Crystal  Space group  Method  Result
Ga<sub>2</sub>CuV  P4/mmm  r2SCAN meta-GGA  shear modulus G 83.4 GPa; tensile modulus 207 GPa; Poisson's ratio 0.24; ρ<sub>calc</sub> 7.82 g/cc; inverse volume compressibility 132 GPa; universal anisotropy index A^U 0.14
Zn<sub>7</sub>Au<sub>2</sub>Ag<sub>2</sub>  C2/m  r2SCAN meta-GGA  shear modulus G 29.7 GPa; tensile modulus 82.0 GPa; Poisson's ratio 0.38; ρ<sub>calc</sub> 10.6 g/cc; inverse volume compressibility 114 GPa; universal anisotropy index A^U 3.1
Ti6GaSi  P-6m2  r2SCAN meta-GGA  shear modulus G 38.8 GPa; tensile modulus 106 GPa; Poisson's ratio 0.37; ρ<sub>calc</sub> 5.06 g/cc; inverse volume compressibility 133 GPa; universal anisotropy index A^U 4.9
Ti6Rh2Al  C2/m  r2SCAN meta-GGA  shear modulus G 61.1 GPa; tensile modulus 160 GPa; Poisson's ratio 0.31; ρ<sub>calc</sub> 6.11 g/cc; inverse volume compressibility 139 GPa; universal anisotropy index A^U 0.40
antifluorite dirhodium phosphide  -  r2SCAN meta-GGA  shear modulus G 93 GPa; tensile modulus 248 GPa
SrMg5P4  P-3m1  r2SCAN meta-GGA  shear modulus G 35.0 GPa; tensile modulus 88.3 GPa; Poisson's ratio 0.26; ρ<sub>calc</sub> 2.60 g/cc; inverse volume compressibility 61.7 GPa; universal anisotropy index A^U 0.64
titanium arsenide  P6<sub>3</sub>/mmc  r2SCAN meta-GGA  shear modulus G 79 GPa; tensile modulus 197 GPa
ScYS<sub>2</sub>  R-3m  r2SCAN meta-GGA  shear modulus G 52.7 GPa; tensile modulus 135 GPa; Poisson's ratio 0.28; ρ<sub>calc</sub> 4.24 g/cc; inverse volume compressibility 102 GPa; universal anisotropy index A^U 2.0
Pt<sub>2</sub>MnTi  P4/mmm  r2SCAN meta-GGA  shear modulus G 96 GPa; tensile modulus 245 GPa
Cd<sub>3</sub>Si<sub>2</sub>As<sub>2</sub>Te<sub>4</sub>  I-42d  r²SCAN+rVV10  shear modulus G 22 GPa; tensile modulus 57 GPa
MnP-type PtGe  Pnma  r²SCAN+rVV10  shear modulus G 66 GPa; tensile modulus 175 GPa
Ti3RhPtIn3  P-6  r2SCAN meta-GGA  shear modulus G 60.0 GPa; tensile modulus 157 GPa; Poisson's ratio 0.30; ρ<sub>calc</sub> 9.15 g/cc; inverse volume compressibility 133 GPa; universal anisotropy index A^U 0.04